Simulation summary

- InAl5As3Sb3 in P3m1, -1% biaxial strain in the (11-20) plane: r²SCAN minimum optical phonon frequency ω_min at the Γ point (imaginary modes negative) 34.28 cm-1
- Ba3CaGe2O6 in P-3m1: r²SCAN main component V_zz of the EFG tensor at Ca -0.95 ×10²¹ V/m², Ca-site field-gradient asymmetry parameter 0.00, absolute value of eQV_zz/h at the calcium nucleus 0.932 MHz, highest pure quadrupole resonance frequency of calcium 0.200 MHz, main component V_zz of the EFG tensor at Ge -17.0 ×10²¹ V/m², Ge-site field-gradient asymmetry parameter 0.00
- GaAg2Ca3 in P4/mmm, no. 123, +1% equibiaxial strain in (100): DFT-LDA D(E) averaged from about 0.2 eV below to about 0.2 eV above E_F 0.615 states/eV per atom
- BiTi4Sb in Cmmm, no. 65: r²SCAN saturation magnetization 0.17 T, DOS spin polarization at E_F -18 %
- WMnBaO6 in P312, no. 149: r2SCAN+U shifted to the HSE06 gap refractive index in the long-wavelength limit 2.09, ε_∞ 4.38, RI at 589 nm 2.17, long-wavelength refractive-index anisotropy 0.120, birefringence (λ = 589 nm) 0.145, Abbe value 19
- HgCd2MgS4 in Pm, no. 6, +2.4% uniaxial deformation along [001], cell otherwise fixed: HSE calculated band-gap energy 2.04 eV
- amorphous SiO2, zirconium incorporated on the silicon site, mean across sites: r²SCAN (remark: the same calculation in HSE06 failed its lab check; a learned potential made the glass; only 2 of 6 sites gave a value) charge-state transition level (0/+) referenced to the VBM -0.31 eV
- AuPdTe4 in C2/m, no. 12: r2SCAN+rVV10 main component V_zz of the EFG tensor at Pd 1.27 ×10²¹ V/m², Pd-site field-gradient asymmetry parameter 0.27, absolute value of eQV_zz/h at the palladium nucleus 20.2 MHz, highest pure quadrupole resonance frequency of palladium 5.97 MHz
- KMgAsSe3 in P21/m: r2SCAN+rVV10 V/N 27.6 Å³/atom
- (100)-oriented CuPtLa2 surface in Pmc21, no. 26, outermost layer LaPt, subsurface LaCu: r²SCAN electron work function 2.91 eV
- C8H8N2O in P-1: r2SCAN+rVV10 occupation n_2p per N atom 3.6, centre of gravity of the occupied N 2p states with respect to the top of the valence band -4.65 eV
- AlHfB4 in P6/mmm, no. 191: r²SCAN position of the reflectivity dip 420 nm, reflectivity at the dip wavelength 38 %
- InAu2Mg2Sr in P-3m1, no. 164: r²SCAN shear modulus μ 24.6 GPa, Young modulus 63.6 GPa, Poisson ratio 0.29, theoretical density 7.62 g/cc, modulus of hydrostatic compression 47.7 GPa, universal anisotropy index A^U 0.47
- amorphous In–Ga–Sn–O (22.4 at.% In, 12.9 at.% Ga, 3.9 at.% Sn and 60.8 at.% O): r2SCAN+rVV10 (remark: a learned potential made the glass) mass per unit volume 6.36 g/cc
- chalcopyrite-type CuPN2: r²SCAN Fröhlich α (electrons) 0.521, electron polaron stabilization energy 53 meV, m*_pol (electron) 0.46 m0, Fröhlich α (holes) 1.38, hole polaron stabilization energy 142 meV, average LO phonon energy 101 meV
- AlSrGeF in P4/nmm, no. 129, at a temperature of 600 K: r²SCAN (remark: metallic, and in good metals electrons carry most of the heat; the lattice part leaves out scattering by electrons, so may be too high) a-axis lattice thermal conductivity of a single 100 nm grain 3.2 W m⁻¹ K⁻¹, intragranular κ_lat along the b axis (grain size 100 nm) 3.2 W m⁻¹ K⁻¹, c-axis κ_ph within one 100 nm crystallite 1.1 W m⁻¹ K⁻¹
- Zn9Pd2Ca in P6/mmm, no. 191: r²SCAN ħω_p 5.36 eV, Fermi-surface rms average of v_F 7.27 ×10⁵ m/s, λ × ρ_0 13.8 ×10⁻¹⁶ Ω m², ω_p,min 5.26 eV, largest principal plasma frequency 5.56 eV, product of bulk resistivity and mean free path (ρ_0λ) along the optimal axis 11.7 ×10⁻¹⁶ Ω m²
- chalcopyrite GaCuS2: r²SCAN refractive index n_⊥ for polarisation normal to c 2.728, refractive index n_c (E ∥ c) 2.719 [experiment: refractive index 2.6983 (at 600 nm, in the basal plane), refractive index 2.4311 (at 10000 nm, along c)]
- NpSc2Cs2S6 in C2/m, no. 12: r2SCAN+rVV10 n-type DOS effective mass 5.3 m0, effective density of states for electrons at T = 300 K 3e+20 cm⁻³, energy separation to the next conduction band of the same spin 0.01 eV, hole effective mass 7.4 m0, hole density-of-states effective mass 7.5 m0, valence-band effective DOS at 300 K 5.2e+20 cm⁻³
- Ga5P4Sb in R3m, no. 160: GGA-PBEsol minimum optical phonon frequency ω_min at the Γ point (imaginary modes negative) 40.28 cm-1, average κ_L at 300 K 22.31 W m⁻¹ K⁻¹, κ_L perpendicular to c at 300 K 27.72 W m⁻¹ K⁻¹, lattice thermal conductivity (κ_xx + κ_yy + κ_zz)/3 at 300 K with one isotope per element 23.15 W m⁻¹ K⁻¹
- Bi4Rh in P4/nbm, no. 125: r2SCAN+rVV10 bulk modulus B 68 GPa
- CaCoTeO6 in C2: r2SCAN+U m_e* (19° from a*) 16 m0, m_e*[010] 18 m0, m_e* at 19° from c 40 m0
- (11-20)-oriented ZnRh4Zr2Sc surface in R-3m, no. 166, film thickness 11.2 Å: vdW-DF-cx D(E) averaged from about 0.2 eV below to about 0.2 eV above E_F 0.600 states/eV per atom
- Pd2Pt2WMo in Pmm2, no. 25, (1,1) superlattice: MS-B86bl D(E) averaged from about 0.4 eV below to about 0.4 eV above E_F 0.566 states/eV per atom
- glaserite-type K3Na(SeO4)2 in P-3m1, electrons: HSE06 + SOC maximum power factor per unit relaxation time (PF/τ) at 300 K 3.0 ×10¹⁰ W/(m K² s), maximum power factor per unit relaxation time (PF/τ) at 600 K 8.3 ×10¹⁰ W/(m K² s), maximum power factor per unit relaxation time (PF/τ) at 900 K 15 ×10¹⁰ W/(m K² s)
- BiZn2Au in P4/nmm, no. 129: r2SCAN+rVV10 formation energy per atom -0.03 eV/atom
- Fe3Mn3Li4Te2O16 in Cm, no. 8: r2SCAN+U total spin magnetic moment with spin-orbit coupling 1.00 μB per formula unit
- Ho3ReO7 in C2221: r²SCAN elastic constant C44 99.3 GPa, elastic constant C55 86.0 GPa, elastic constant C66 70.8 GPa
- MnPS3 in R-3, no. 148, at a temperature of 600 K: r2SCAN+rVV10 median mean free path (MFP) of heat-conducting phonons 21 nm, median group velocity v_g of the heat carriers 3.2 km s⁻¹, median relaxation time τ of the heat carriers 6.0 ps
- Na2Se2 in P63/mmc, no. 194, electron carriers: HSE06 + SOC maximum power factor per unit relaxation time (PF/τ) at 300 K 2.4 ×10¹⁰ W/(m K² s), maximum power factor per unit relaxation time (PF/τ) at 600 K 7.5 ×10¹⁰ W/(m K² s)
- cubic Si(111) with a rhombohedral Sb2Te3(0001) overlayer: r2SCAN+rVV10 with HSE06 band edges band offset VBM(film) − VBM(substrate) 0.223 eV, band offset CBM(film) − CBM(substrate) -0.681 eV
- V2MnIr3 in Cmmm: r²SCAN main component V_zz of the EFG tensor at V 0.31 ×10²¹ V/m², V-site field-gradient asymmetry parameter 0.49, absolute value of eQV_zz/h at the vanadium nucleus 0.392 MHz, highest pure quadrupole resonance frequency of vanadium 0.082 MHz